First-principles data

r²SCAN shifted to the HSE06 gap gives K2SiH2F4 (C2/m, #12) a long-wavelength index of refraction of 1.46, a high-frequency dielectric constant of 2.12, an index of refraction n for 589 nm light of 1.47, a long-wavelength refractive-index anisotropy of 0.020, a Δn at 589 nm of 0.022 and an Abbe number (ν_d) of 84.
BEEF-vdW against the same mixture relaxed again predicts that Zr3Si (P42/n, #86) (compare: mixture) has a reaction energy for formation from competing phases with the BEEF-vdW functional of 19 meV atom⁻¹.
r2SCAN gives Ca2Ni3IrGe4 (P-4m2) an average Ca Bader charge of 1.40 e, an average Ni Bader charge of -0.40 e, an average Ir Bader charge of -1.01 e and an average Ge Bader charge of -0.15 e.
r2SCAN predicts that Sc2OsAu (Fm-3m) has a shear modulus μ of 43 GPa and a Young's modulus E of 119 GPa.
r²SCAN+rVV10 predicts that Ag (110) on a Cu2CdSiS4 (010) substrate (remark: this method failed a lab check: work of separation) has a work per unit area to separate the interface into two free surfaces of 0.82 J/m².
r²SCAN+rVV10 gives Tl4Br3F2 (C2/m, #12) an ε″ (interband, 0.5 eV) of 13, an ε″ (interband, 0.75 eV) of 7.2, an ε″ (interband, 1 eV) of 4.7, an ε″ (interband, 1.25 eV) of 2.4, an ε″ (interband, 1.5 eV) of 0.79 and an ε″ (interband, 2 eV) of 2.3.
r2SCAN gives CsCrP2S7 (C2, #5) a F_vib including zero-point energy at 50 K of 46 meV atom⁻¹, a F_vib including zero-point energy at 100 K of 42 meV atom⁻¹, a F_vib including zero-point energy at 200 K of 25 meV atom⁻¹, a F_vib including zero-point energy at 298 K of -1 meV atom⁻¹, a F_vib including zero-point energy at 600 K of -121 meV atom⁻¹ and a F_vib including zero-point energy at 1000 K of -337 meV atom⁻¹.
r²SCAN+rVV10 predicts that Ca5GeSe6 (C2/m, #12) has an average Bader volume per Ca atom of 13.7 Å3, an average Bader volume per Ge atom of 18.8 Å3 and an average Bader volume per Se atom of 36.0 Å3.
r2SCAN predicts that LaTa3O9 (Pnma, #62) has a m_h* (∥ c) of 2.3 m0, a b-axis hole effective mass of 2.4 m0 and an a-axis hole mass m_h,a of 2.9 m0.
r²SCAN+rVV10 shifted to the HSE06 gap predicts that CeCuBr6 (C2/m, #12) has a long-wavelength index of refraction of 2.16, a high-frequency dielectric constant of 4.67, an index of refraction n for 589 nm light of 2.74, a long-wavelength refractive-index anisotropy of 0.271, a Δn at 589 nm of 0.798 and a direct absorption onset at α = 1 μm⁻¹ of 2.04 eV.
r²SCAN+D3(BJ) predicts that a two-dimensional structure of nickel dioxide (bilayer, 180° twist, O on top of O) has a bilayer E_bind per unit area of 0.217 J/m².
r²SCAN shifted to the HSE06 gap predicts that LiCaGaP2 (C2/m) has a calculated absorption onset relative to the band gap of 0.22 eV, a direct absorption onset at α = 10 μm⁻¹ of 2.93 eV, a direct absorption coefficient at 589 nm of 2.7 per μm and an ideal solar cell efficiency for a 0.5 μm thick absorber with direct absorption only of 21.8 %.